ordered Sr0.8Ca0.2Te (I4/mmm, tetragonal) was studied in r²SCAN+rVV10, where its lattice vibrational entropy at 50 K equals 14.6 J/(mol K), its lattice vibrational entropy at 100 K equals 38.6 J/(mol K), its lattice vibrational entropy at 200 K equals 69.6 J/(mol K), its lattice vibrational entropy at 298 K equals 89.0 J/(mol K), its lattice vibrational entropy at 600 K equals 123.4 J/(mol K) and its lattice vibrational entropy at 1000 K equals 148.8 J/(mol K). Ca2In (P63/mmc, hexagonal) was studied in DFT (r2SCAN), where its convex hull distance ΔE_hull equals 26 meV atom⁻¹, its cohesion energy equals 2.63 eV/atom, its Fermi-level density of states equals 1.16 per eV per atom, its band-structure Sommerfeld coefficient γ_band equals 8.22 mJ/(mol K²) and its mass per unit volume equals 3.40 g/cc.